DFT results

* InAl₃NPAs₂ (Amm2): PBEsol (remark: doubtful: the cell and its end members may not have kept one structure) mixing energy relative to Al₄NPAs₂ and In₄NPAs₂ in the Amm2 structure 44.80 meV atom⁻¹